[r2SCAN with HSE06 band edges] a-Al2O3 with a crystalline WC metal gate, interfacial oxygen 2 nm⁻² (remark: a learned potential made the glass; doubtful): φ_Bp = 3.135 eV
[r2SCAN with HSE06 band edges] a-Al2O3 with a largely disordered LaSr metal gate, interfacial oxygen 7 nm⁻² (remark: a learned potential made the glass; doubtful): φ_Bp = 5.251 eV
[r2SCAN with hybrid band edges] amorphous Si0.8Zn0.2O1.8 on GaN (remark: a learned potential made the glass): ΔE_v (hole barrier) = 2.47 eV
[r2SCAN with HSE06 band edges] a-Al2O3 with a Ca3Cd metal gate (remark: a learned potential made the glass; doubtful): φ_Bp = 5.195 eV